Calculations on Fe2CaSi4O12 [C2] with r2SCAN+U yield an isochoric specific heat at 298 K of 0.678 J/(g K). With r2SCAN+rVV10, we obtain for K2SiP2 [Ibam] an isochoric specific heat at 298 K of 0.663 J/(g K). Calculations on FeNiMg30O32 [P4/mmm] with r2SCAN+U yield an isochoric specific heat at 298 K of 0.870 J/(g K). Calculations on Rb8I4Br3Cl [R-3m] with r2SCAN+rVV10 yield an isochoric specific heat at 298 K of 0.269 J/(g K). With r2SCAN, we obtain for RuMgF6 [R-3] an isochoric specific heat at 298 K of 0.676 J/(g K). With r2SCAN, we obtain for Na4SiO4 [P-1] an isochoric specific heat at 298 K of 0.942 J/(g K). Calculations on Sr2GeSe2S2 [P21/m] with r2SCAN+rVV10 yield an isochoric specific heat at 298 K of 0.347 J/(g K). With r2SCAN+U, we obtain for Ba2CoB2O6 [C2/m] an isochoric specific heat at 298 K of 0.426 J/(g K).